Calculated properties

When MnReRh4Al6 (I4/mmm) is calculated with DFT (r2SCAN), the unit cell volume (Z = 2) is 322.5 Å³.

When GeHf4InN2 (P-6m2, #187) is calculated with DFT (r2SCAN), the unit cell volume is 127.6 Å³ and the number of formula units Z is 1.

When As2Cd2Ga2HgSSe2 (Imm2, #44) is calculated with DFT (r2SCAN), the unit cell volume (Z = 2) is 511.8 Å³ and the volume per atom is 25.59 Å³.

We ran DFT (r2SCAN) on Se3Sn2TeZn2 (Cm, #8) and found that its unit cell volume is 453.9 Å³, its number of formula units Z is 2 and its volume per atom is 28.37 Å³.

We ran DFT (r2SCAN) on Ba3NiO4 (Pbam, #55) and found that its unit cell volume (16 atoms) is 290.1 Å³.

When H2LuO2S2Y (Pm, #6) is calculated with MS-PBEl, the unit cell volume (Z = 1) is 122.9 Å³.

When RuSe2 (P42/mnm) is calculated with DFT (PBEsol), the unit cell volume is 118.7 Å³ and the number of atoms in the cell is 6.

When Cu3Ge (P6_3/mmc, #194) is calculated with DFT (r2SCAN), the unit cell volume (Z = 2) is 99.04 Å³.

When LaSc2Y6 (P-62m, #189) is calculated with DFT (r2SCAN), the unit cell volume is 288.3 Å³ and the number of atoms in the cell is 9.

We ran DFT (r2SCAN) on Mn2NPt (I-4m2, #119) and found that its unit cell volume (Z = 2) is 101.1 Å³.

When Cu2O4Tl (C2/c, #15) is calculated with DFT (r2SCAN), the unit cell volume (28 atoms) is 306.0 Å³.

We ran DFT (r2SCAN) on TiNb3NiCu3 (Pmm2) and found that its unit cell volume is 117.4 Å³ and its number of formula units Z is 1.

We ran DFT (LDA) on HSe2Y (P2_1/m, #11) and found that its unit cell volume is 178.4 Å³ and its number of formula units Z is 2.

We ran hybrid DFT (HSE06) on TaTi2 (Cmcm, #63) and found that its unit cell volume (12 atoms) is 210.9 Å³.

We ran EAM (force field) on Co2Ni4PdPt (Pmmm, #47) and found that its unit cell volume is 94.73 Å³ and its number of formula units Z is 1.

We ran r2SCAN+rVV10 on BaLa2Ga3Al2 (R-3m) and found that its unit cell volume (hexagonal axes) is 1344 Å³ and its number of atoms in the cell is 48.